Computed values

At the phonons at Γ and the response to a field (r2SCAN+rVV10) level, ordered In0.5Al0.5Sb (I-42d) (temperature: 300, bands: hse06, carriers: electrons, doping: 19) shows a relative permittivity εr (static, AMSET input) of 13.8 and an effective polar-mode energy Epo of 24 meV.